At the DFT-PBEsol level, the sodium vanadium telluride Na3VTe4 (space group #217) shows a longitudinal speed of sound in a polycrystal of 2.377 km/s, a transverse speed of sound in a polycrystal of 0.902 km/s and an elastic Debye temperature of 98.77 K.
At the DFT-r2SCAN level, ordered In0.6Al0.4P0.4Sb0.6 (space group #160) (ε_biax = -1.5% in the (0001) plane) (remark: without LO-TO splitting) shows a top optical phonon of 425 cm-1.
According to DFT-r2SCAN, CsPbBrF2 (space group #63) has a mean Bader charge (Cs) of 0.87 e, a mean Bader charge (Pb) of 1.50 e, a mean Bader charge (Br) of -0.79 e and a mean Bader charge (F) of -0.79 e.
According to DFT-HSE06, the Fe-Ni-Ir-Ga compound Fe5NiIr5Ga (space group #1) (remark: not the ground state) has a theoretical band gap of 0.00 eV.
At the r2SCAN+rVV10 level, I4/mcm Mo5Si3(100) on Pnma NiSi(001) shows a work of separation of 4.11 J/m², a shortest distance across of 2.42 Å and a contact potential of -0.17 eV.
At the DFT-r2SCAN level, the strontium scandium ruthenium oxide SrScRuO6 (space group #149) (remark: without LO-TO splitting) shows a top optical phonon of 723 cm-1.
According to r2SCAN, with independent particles, the Cr-Rh compound Cr3Rh7 (space group #38) (gap: HSE06, wavelength: 365, period: 100, width: 30, height: 150) has a film's refractive index n at 365 nm of 2.31 and a film's extinction coefficient k at 365 nm of 4.14.
At the MACE-MPA-0 (machine-learned potential) level, the copper zinc gallium telluride CuZn2GaTe4 (space group #121) (ε_biax = +0.8% in the (100) plane) shows a lowest optical phonon at the zone centre (negative if imaginary) of 55.43 cm⁻¹.
According to DFT-r2SCAN, the potassium magnesium phosphide KMgP (space group #129) (T = 600 K) has a median free path (heat carriers) of 9.8 nm, a median speed (heat carriers) of 2.9 km/s and a median lifetime (heat carriers) of 3.0 ps.
According to DFT-r2SCAN, a half-Heusler ErPtBi(100) slab (terminated by half a layer of Pt over ErBi) has a work function of 3.84 eV.
According to r2SCAN+D3(BJ), Zr3S4Te2 (space group #156) (at p = 1.5 GPa) has a volume of 24.3 Å³/atom.
At the DFT-HSE06 level, La on Zn's site in LaZnPO (space group P4/nmm) (remark: further charges may be stable) shows a transition level above valence band (+1/0) of 1.43 eV and a transition level below conduction band (+1/0) of 0.00 eV.
At the DFT-r2SCAN level, BaPd2Au3 (space group P6/mmm) shows a density of 12.50 g/cm³, an energy above competing phases of -12 meV/atom, a cohesive energy of 3.97 eV/atom and a states at Fermi level of 0.26 per eV per atom.
At the r2SCAN+rVV10 level, KNH2SeO3 (space group #14) shows an electrons per atom (filled shells, K 3p) of 6.0, a band centre from the valence band top (filled shells, K 3p) of -10.59 eV, an electrons per atom (filled shells, N 2p) of 4.2, a band centre from the valence band top (filled shells, N 2p) of -3.49 eV, an electrons per atom (filled shells, H 1s) of 0.5 and a band centre from the valence band top (filled shells, H 1s) of -6.18 eV.
According to r2SCAN+rVV10, NaAs4O6At (space group #191) has an energy above hull of 0.0 meV/atom, a density of 4.82 g/cm³ and a formation energy with spin-orbit coupling of -1.277 eV/atom.
According to DFT-r2SCAN, the silver niobium oxide Ag3NbO4 (space group #31) has an energy of formation of -1.27 eV/atom.
According to r2SCAN+rVV10, BaAl4Te7 (space group Pc) has a mean electron mass of 0.38 m_e.
According to DFT-r2SCAN, the yttrium nickel copper silicide YNiCuSi2 (space group #119) has a density of 5.86 g/cm³, an energy above competing phases of 6 meV/atom, a cohesive energy of 5.15 eV/atom and a states at Fermi level of 0.36 per eV per atom.
According to r2SCAN+rVV10, Immm CsS(011) on Fd-3m Ge(110) has a work of separation of 0.44 J/m², a shortest distance across of 2.61 Å and an interface dipole of -2.18 eV.
According to r2SCAN shifted to the HSE06 gap, the scandium gold germanide ScAuGe (space group #216) has a direct absorption at 589 nm of 39 per μm and an efficiency of an ideal solar cell 0.5 μm thick by direct absorption of 7.7 %.
At the DFT-r2SCAN level, the calcium palladium silicide CaPd3Si2 (space group #12) shows a plasma frequency of 3.21 eV, a rms Fermi velocity of 4.15 ×10⁵ m/s, a resistivity times mean free path of 21.1 ×10⁻¹⁶ Ω m², a lowest plasma frequency of 2.09 eV, a highest plasma frequency of 3.93 eV and a resistivity times mean free path along best axis of 14.3 ×10⁻¹⁶ Ω m².
According to r2SCAN+U+rVV10, NH4CrF4 (space group P42/mbc) has a net moment of 0.00 μB/atom.
According to DFT-r2SCAN, YHfBe2Si2 (space group P-3m1) has a net moment of 0.00 μB/atom.
At the DFT-PBEsol level, MoInO4 (space group Cmmm) (remark: doubtful: differences from other cells or methods may come from unequal k-meshes, smearings or other settings) shows a largest spin moment on one atom of 0.591 μB.
According to DFT-r2SCAN, the magnesium silicide Mg9Si5 (space group #167) has an absorption of a small sphere in water (400 to 700 nm) of 6.1 μm²/μm³ and an absorption of a small sphere in water (700 to 1350 nm) of 1.2 μm²/μm³.
According to r2SCAN+rVV10, K3Ce3MnS8 (space group R-3m) has a states at the Fermi level per eV per atom of its element (Ce 5d) of 0.015, a states at the Fermi level per eV per atom of its element (Ce 4f) of 4.68, a states at the Fermi level per eV per atom of its element (Mn 3d) of 0.17 and a states at the Fermi level per eV per atom of its element (S 3p) of 0.054.
According to r2SCAN + spin-orbit coupling, VGaAsO (space group #129) has an orbital moments (spins along c, V) of -0.014 μB.
At the TPSSh level, SiCO2Cl (space group C2/m) shows a theoretical band gap of 2.29 eV.
At the DFT-r2SCAN level, Nb4GaC2N (space group P-6m2) shows a field gradient Vzz (Ga) of -14.7 ×10²¹ V/m², a field gradient's asymmetry (Ga) of 0.00, a quadrupole coupling size (Ga) of 60.6 MHz, a highest NQR line (Ga) of 30.3 MHz, a field gradient Vzz (C) of 0.33 ×10²¹ V/m² and a field gradient's asymmetry (C) of 0.00.
At the DFT-r2SCAN level, the strontium neodymium silver sulfide SrNdAgS3 (space group #12) shows a mean electron mass of 0.45 m_e.
At the DFT-HSE06 level, interstitial Cl (Cl(i)) in amorphous indium-gallium-zinc-oxygen (14.3 at.% In, 14.3 at.% Ga, 14.3 at.% Zn and 57.1 at.% O) (mean across sites) (remark: this method missed its lab check; a learned potential made the glass; often inside a band) shows a vertical level above valence band (charge 0 to -1) of 2.85 eV and a vertical level below conduction band (charge 0 to -1) of -0.16 eV.
According to DFT-r2SCAN, the scandium cobalt copper silicide ScCoCuSi2 (space group #119) has an energy of formation of -0.57 eV/atom.